Simulation summary

rVV10 gives I (P2/c) a volume of the conventional unit cell (4 atoms) of 169.0 Å³.
PBEsol+U predicts that HfO4Zn2 (C2/m, monoclinic) has a cell volume V (14 atoms) of 172.9 Å³ and a volume per atom of 12.35 Å³.
PET-OMat-S (machine-learned potential) gives Fe2Ir2Si2TiZr (P-4m2, tetragonal) a unit cell volume of 110.0 Å³ and a number of formula units Z of 1.
r2SCAN gives Zr2P2Te (Immm) a unit cell volume (10 atoms) of 254.0 Å³.
SevenNet-l3i5 (machine-learned potential) gives BaCO3 (Ama2, orthorhombic) a unit cell volume of 350.7 Å³ and a number of atoms in the cell of 20.
LDA gives Nb2N3 (Pnma) a unit cell volume of 192.6 Å³, a number of formula units Z of 4 and a volume per atom of 9.630 Å³.
r2SCAN gives Mg3ZrCo8 (R3m) a cell volume (hexagonal axes, Z = 3) of 483.5 Å³.
LDA gives 6H-SZn (P63mc, hexagonal) a unit cell volume (Z = 6) of 223.0 Å³ and a volume per atom of 18.59 Å³.
r2SCAN gives AsBSi2 (I-42d, tetragonal) a volume of the conventional unit cell of 259.7 Å³ and a number of atoms in the cell of 16.
r2SCAN gives Ni3Zn4 (R-3m, rhombohedral) a volume of the unit cell (hexagonal axes, Z = 3) of 266.9 Å³.
rVV10 predicts that MoTiSe2Te2 (P2/m) has a conventional cell volume (Z = 1) of 147.2 Å³.
r2SCAN gives SrCo2Ga (R-3m) a volume of the unit cell (hexagonal axes, Z = 3) of 244.0 Å³ and a volume per atom of 20.33 Å³.
r2SCAN+rVV10 gives NaSrP (P-62m) a unit-cell volume (9 atoms) of 225.5 Å³.
HISS gives AsCHf2 (P63/mmc, hexagonal) a cell volume of 125.6 Å³ and a number of atoms in the cell of 8.
r2SCAN gives tetragonal Mn2B (I4/mcm) a cell volume of 109.9 Å³ and a number of formula units Z of 4.
r2SCAN gives CdIn2P3H3Se (Cmc21) a unit cell volume of 870.4 Å³ and a number of formula units Z of 4.
r2SCAN gives ordered PtIn0.2Al0.8 (P4/mmm, tetragonal) a conventional cell volume (10 atoms) of 151.2 Å³.
r2SCAN gives EuMn2Bi2 (P-3m1) (remark: not the ground state) a unit cell volume (Z = 1) of 149.7 Å³.
r2SCAN predicts that Cu2MgS4Sn (P-42m, tetragonal) has a cell volume (8 atoms) of 164.6 Å³.
r2SCAN predicts that La4Pd3Pb4 (R3) has a unit cell volume (hexagonal axes) of 933.6 Å³ and a number of atoms in the cell of 33.
rVV10 gives VMo3S7Se (Cm) a unit cell volume (Z = 2) of 447.2 Å³ and a volume per atom of 18.64 Å³.
MACE-MPA-0 (machine-learned potential) gives Br4I2InNaSr2 (P1, triclinic) a unit cell volume (Z = 1) of 408.0 Å³.
r2SCAN predicts that AlFe8Ta2Ti (P3m1, trigonal) has a unit cell volume of 157.4 Å³, a number of atoms in the cell of 12 and a volume per atom of 13.12 Å³.
PBE gives CoNiRuSi6 (P3m1, trigonal) a unit cell volume (Z = 1) of 123.9 Å³.